DFT results

formula; space group; method; remark; result
ordered Ga0.8Al0.2As0.4Sb0.6; R3m, #160; PET-MAD-S 1.6 (machine-learned potential); -; "cell volume (hexagonal axes, 30 atoms) 797.3 Å³; volume per atom 26.58 Å³"
beta-tin silicon; -; MACE-MPA-0 (machine-learned potential); -; "cell volume (4 atoms) 60.71 Å³; volume per atom 15.18 Å³"
ZnNiAs; F-43m, #216; DFT-PBEsol; -; "cell volume 175.3 Å³; number of atoms in the cell 12; volume per atom 14.61 Å³"
Pt6Ti3Hf; Amm2, #38; DFT-r2SCAN; -; "cell volume 323.8 Å³; number of formula units Z 2"
MgSmBa2N3; P2_12_12_1, #19; DFT-r2SCAN; -; "cell volume 551.3 Å³; number of formula units Z 4"
Sn2Hg2PbS5; I4/mmm, #139; DFT-PBEsol; -; "cell volume 471.7 Å³; number of atoms in the cell 20; volume per atom 23.58 Å³"
1T-MnLi2O2; -; DFT-PBEsol; -; "cell volume (5 atoms) 45.52 Å³; volume per atom 9.103 Å³"
GeSiO4; I-4; DFT-PBEsol; -; "cell volume 185.6 Å³; number of formula units Z 2; volume per atom 15.47 Å³"
Ni4FeZr; F-43m, #216; DFT-r2SCAN; -; "cell volume 300.8 Å³; number of atoms in the cell 24"
ordered Cd0.5Zn0.5S0.5Se0.5; P2/m, #10; SOGGA11; -; "cell volume (8 atoms) 156.9 Å³; volume per atom 19.61 Å³"
CuCaO2; C2/m, #12; r2SCAN+U; -; cell volume (Z = 2) 97.12 Å³
AlCoIrTa; P4mm, #99; DFT-PBEsol; -; "cell volume (4 atoms) 54.08 Å³; volume per atom 13.52 Å³"
Ga2In5SbN8; P3m1, #156; MACE-MPA-0 (machine-learned potential); -; cell volume (16 atoms) 248.1 Å³
V3CuLiO7; P2_1/m, #11; PBE+U; -; cell volume (Z = 2) 268.1 Å³
PtCoSi; Pnma, #62; DFT-r2SCAN; -; "cell volume 149.5 Å³; number of atoms in the cell 12"
monoclinic InVO4; C2/m; DFT-r2SCAN; -; cell volume (48 atoms) 662.9 Å³
MgMo2O4; Fd-3m; PET-OMAD-S (machine-learned potential); -; "cell volume 610.5 Å³; number of formula units Z 8"
Cd2MgS3; Immm, #71; PET-OMAD-S (machine-learned potential); -; "cell volume 228.0 Å³; number of formula units Z 2; volume per atom 19.00 Å³"
HfHgF6; P-6, #174; r2SCAN+rVV10; -; cell volume (Z = 1) 101.8 Å³
AlZnScO4; R3m, #160; DFT-PBEsol; -; "cell volume (hexagonal axes) 226.6 Å³; number of atoms in the cell 21; volume per atom 10.79 Å³"
HgAgS; C2/m, #12; MACE-MPA-0 (machine-learned potential); doubtful: it relaxed to a cell whose proportions differ from the given one's by over 8%; "cell volume 316.2 Å³; number of formula units Z 4"
Pt3AgCa2; R-3m, #166; DFT (LDA); -; cell volume (hexagonal axes, Z = 3) 328.8 Å³
Co10Cu2MoW3; P4/mmm, #123; DFT-PBEsol; -; "cell volume 182.2 Å³; number of formula units Z 1; volume per atom 11.39 Å³"
IrNiCa2N2; P4_2/mnm, #136; r2SCAN+rVV10; -; "cell volume 184.9 Å³; number of formula units Z 2"